Computed values

Pd8ScSn2 [Immm] was studied in r2SCAN meta-GGA, where its volume-normalized absorption cross section of a small nanosphere in water (400–700 nm) equals 16 μm²/μm³ and its volume-normalized absorption cross section of a small nanosphere in water (700–1350 nm) equals 5.1 μm²/μm³. Within r²SCAN+rVV10, Cu2GeSeTe2 [Imm2] is found to have a volume-normalized absorption cross section of a small nanosphere in water (400–700 nm) of 11 μm²/μm³ and a volume-normalized absorption cross section of a small nanosphere in water (700–1350 nm) of 8.0 μm²/μm³.